CaMnIn<sub>4</sub>Se<sub>8</sub> [R3m, No. 160] by r²SCAN+rVV10 -> centroid of the occupied Se 4p PDOS (E<sub>F</sub> = 0) -2.62 eV
Y<sub>5</sub>ZrBi<sub>6</sub> [C2/m, No. 12] by r²SCAN+rVV10 -> centroid of the occupied Bi 6p PDOS (E<sub>F</sub> = 0) -2.77 eV
KHf2Te4 [C2/m] by r²SCAN+rVV10 -> centroid of the occupied Te 5p PDOS (E<sub>F</sub> = 0) -3.43 eV
Zr<sub>4</sub>GeC<sub>3</sub> [P6<sub>3</sub>/mmc, No. 194] by DFT (r2SCAN) -> centroid of the occupied C 2p PDOS (E<sub>F</sub> = 0) -3.15 eV
SnSbTe<sub>2</sub> [P4/mmm, No. 123] by r²SCAN+rVV10 -> centroid of the occupied Sb 5p PDOS (E<sub>F</sub> = 0) -3.32 eV, number of electrons in occupied 5s states per Te atom 1.8, centroid of the occupied Te 5s PDOS (E<sub>F</sub> = 0) -11.93 eV, number of electrons in occupied 5p states per Te atom 4.2, centroid of the occupied Te 5p PDOS (E<sub>F</sub> = 0) -3.58 eV
La<sub>2</sub>RhBi<sub>4</sub> [P-4m2, No. 115] by r²SCAN+rVV10 -> centroid of the occupied Bi 6s PDOS (E<sub>F</sub> = 0) -10.66 eV, number of electrons in occupied 6p states per Bi atom 3.3, centroid of the occupied Bi 6p PDOS (E<sub>F</sub> = 0) -2.24 eV
MnInZrTe3 [Cmcm] by r²SCAN+rVV10 -> centroid of the occupied Zr 4d PDOS (E<sub>F</sub> = 0) -2.66 eV, number of electrons in occupied 5s states per Te atom 1.8, centroid of the occupied Te 5s PDOS (E<sub>F</sub> = 0) -11.71 eV, number of electrons in occupied 5p states per Te atom 4.5, centroid of the occupied Te 5p PDOS (E<sub>F</sub> = 0) -3.29 eV
La6GeP2Se3 [C2/m] by r²SCAN+rVV10 -> centroid of the occupied Ge 4p PDOS (E<sub>F</sub> = 0) -1.28 eV, number of electrons in occupied 3p states per P atom 3.8, centroid of the occupied P 3p PDOS (E<sub>F</sub> = 0) -2.54 eV, number of electrons in occupied 4p states per Se atom 4.5, centroid of the occupied Se 4p PDOS (E<sub>F</sub> = 0) -4.02 eV
ZnGaCr<sub>4</sub>S<sub>8</sub> [F-43m, No. 216] by DFT (r2SCAN) -> centroid of the occupied Cr 3d PDOS (E<sub>F</sub> = 0) -3.54 eV, number of electrons in occupied 3p states per S atom 4.7, centroid of the occupied S 3p PDOS (E<sub>F</sub> = 0) -4.69 eV
Zr<sub>3</sub>InC<sub>2</sub> [P6<sub>3</sub>/mmc, No. 194] by DFT (r2SCAN) -> centroid of the occupied C 2p PDOS (E<sub>F</sub> = 0) -3.00 eV
SrSn<sub>2</sub>Bi<sub>2</sub> [P2<sub>1</sub>/m, No. 11] by r²SCAN+rVV10 -> centroid of the occupied Bi 6p PDOS (E<sub>F</sub> = 0) -2.45 eV
InIr<sub>2</sub>Te<sub>3</sub> [P-3m1, No. 164] by r²SCAN+rVV10 -> centroid of the occupied Te 5s PDOS (E<sub>F</sub> = 0) -11.52 eV, number of electrons in occupied 5p states per Te atom 4.0, centroid of the occupied Te 5p PDOS (E<sub>F</sub> = 0) -3.41 eV